Crystal; Space group; Case; Functional; Result
rhombohedral InCrO₃; R-3; neutral In_{Cr}, calculated in a cell of 40 atoms; DD-r2SCANH; "theoretical maximum gap around the Fermi energy 3.646 eV; theoretical energy separation between the highest filled and lowest empty states 3.646 eV; M_tot per cell 21 Bohr magnetons; maximum atom-resolved spin moment 2.899 Bohr magnetons"
BaSr3Co4O12; P1; -; r2SCAN+U; "formation energy relative to the convex hull 8 meV/atom; crystallographic density Dx 5.49 g cm⁻³"
tetragonal Ba₄AlP₄; P4₂/nmc; -; r2SCAN+rVV10; "ħω_p 1.41 eV; square root of the mean-square Fermi velocity 1.74 ×10⁵ m/s; ρ0 × λ 46.1 ×10⁻¹⁶ Ω m²; minimum plasma frequency 1.38 eV; largest principal plasma frequency 1.43 eV; resistivity × MFP along the best axis 45.6 ×10⁻¹⁶ Ω m²"
orthorhombic CuBSe₂; Pna2₁; N_{Se}, 4a site at (0.06, 0.6, 0.66); HSE06; "(0/-) CTL above the VBM 0.07 eV; (0/-) CTL below the CBM 2.54 eV"
orthorhombic Nb₂Mn; Cmmm; -; r2SCAN; "crystallographic density Dx 8.01 g cm⁻³; E_compound − E_competing phases 7 meV/atom; cohesive energy of the solid 5.38 eV atom⁻¹; density of states at the Fermi level 0.80 per eV per atom"
Ti4RhIr; C2/m; -; r2SCAN; ρλ along the worst axis 22.4 ×10⁻¹⁶ Ω m²
monoclinic InAlO; P2₁/m; -; r2SCAN; ΔHf -1.76 eV atom⁻¹
orthorhombic Ga₃Al₄As₆Sb; Imm2; -; PBEsol; ΔHf -0.33 eV atom⁻¹